Simulation summary

At the DFT (r2SCAN) level, Ti3Cu4Sn4 (space group Immm) shows a field gradient Vzz (Cu) of -1.15 ×10²¹ V/m², a field gradient's asymmetry (Cu) of 0.12, a quadrupole coupling size (Cu) of 6.13 MHz and a highest NQR line (Cu) of 3.07 MHz. At the DFT (r2SCAN) level, tetragonal Pd2Ti3Hf (space group P4mm, tetragonal) shows a field gradient Vzz (Hf) of 4.98 ×10²¹ V/m², a field gradient's asymmetry (Hf) of 0.00, a quadrupole coupling size (Hf) of 406 MHz and a highest NQR line (Hf) of 87.0 MHz.